PBEsol+DMFT predicts that CoCr₃ (Cmcm) has a Sommerfeld coefficient γ of 46.56 mJ/(mol K²).

PBEsol+DMFT predicts that CaCoSb₂ (P4/nmm) (2 GPa) has a Sommerfeld coefficient γ of 13.228 mJ/(mol K²).

PBEsol+DMFT predicts that Co₂SnZr (I4/mmm) has a Sommerfeld coefficient γ of 28.600 mJ/(mol K²).

PBEsol+DMFT predicts that LuNi2Si2 (I4/mmm) (+2% uniaxial strain along [100]) has a Sommerfeld coefficient γ of 7.605 mJ/(mol K²).

PBEsol+DMFT gives Nb₃Ta₄ (P6/mmm) (-2.4% (0001) biaxial strain) a Sommerfeld coefficient γ of 13.188 mJ/(mol K²).

PBEsol+DMFT predicts that WNi2Si3 (Pmc21) has a Sommerfeld coefficient γ of 3.336 mJ/(mol K²).

PBEsol+DMFT gives Ti4Mo3 (Cm) (-2% biaxial strain in the (010) plane) a Sommerfeld coefficient γ of 23.114 mJ/(mol K²).

PBEsol+DMFT gives LaRhNiP2 (I-4m2) a Sommerfeld coefficient γ of 7.985 mJ/(mol K²).

PBEsol+DMFT gives Ni₄S₄Ti (I-42m) a Sommerfeld coefficient γ of 36.774 mJ/(mol K²).

PBEsol+DMFT predicts that Ba₂CoGe (Cm) has a Sommerfeld coefficient γ of 13.804 mJ/(mol K²).

PBEsol+DMFT predicts that Heusler Co₂GaHf (-2% strain applied along the [111] axis) has a Sommerfeld coefficient γ of 24.656 mJ/(mol K²).

PBEsol+DMFT predicts that FeMnNbSc (P4₂/mmc) (+1.5% (001) biaxial strain) has a Sommerfeld coefficient γ of 19.420 mJ/(mol K²).

PBEsol+DMFT gives a (10-10)-oriented CoIr₅ surface (P-62m) (4.0-Å-thick slab) (remark: not the ground state) a Sommerfeld coefficient γ of 52.140 mJ/(mol K²).

PBEsol+DMFT gives Co₇In (Fm-3m) (2.5 GPa) a Sommerfeld coefficient γ of 100.64 mJ/(mol K²).

PBEsol+DMFT gives C₂GaMo₄P (P-6m2) a Sommerfeld coefficient γ of 12.424 mJ/(mol K²).

PBEsol+DMFT predicts that InNiY (P6₃/mmc) has a Sommerfeld coefficient γ of 5.775 mJ/(mol K²).

PBEsol+DMFT predicts that ordered ScNb₃As₀.₅P₁.₅ (Amm2) has a Sommerfeld coefficient γ of 7.344 mJ/(mol K²).

PBEsol+DMFT gives CrMo₂N₄Ru (P-3m1) a Sommerfeld coefficient γ of 24.944 mJ/(mol K²).

PBEsol+DMFT predicts that Co3NiSiGe (Pmn21) has a Sommerfeld coefficient γ of 28.482 mJ/(mol K²).

PBEsol+DMFT gives LaYNi2Ge4 (Amm2) a Sommerfeld coefficient γ of 9.128 mJ/(mol K²).

PBEsol+DMFT gives Ge₂Mo (P6₂22) a Sommerfeld coefficient γ of 1.014 mJ/(mol K²).

PBEsol+DMFT gives a (001)-oriented AuNi surface (P4/nmm) (6.9-Å-thick slab) a Sommerfeld coefficient γ of 22.70 mJ/(mol K²).

PBEsol+DMFT gives FMoSeTe (P2/m) (periodic 1/1 multilayer) (remark: doubtful: the cells may differ in a second way, such as a distortion that only some of them made, so their differences needn't come from the stated change) a Sommerfeld coefficient γ of 3.952 mJ/(mol K²).

PBEsol+DMFT predicts that Cu₅FeV₂ (P-4m2) has a Sommerfeld coefficient γ of 43.408 mJ/(mol K²).